First-principles data

According to DFT-r2SCAN, Ba3Sr3Pd4 [Amm2] has a ΔE_hull of 46 meV atom⁻¹, an atomisation energy per atom of 3.27 eV per atom, a N(E_F) of 0.29 per eV per atom, a band value of the electronic specific heat coefficient of 6.8 mJ/(mol K²) and a D_calc of 5.64 g/cc.
When SiO2 (quartz, P3121) is measured, the heat capacity is 42.6 J/(mol K). At the r²SCAN, harmonic, at constant volume level, SiO2 (silica) [C2/m] shows a constant-volume heat capacity at 298 K (r2SCAN, harmonic approximation) of 41.1 J/(mol K).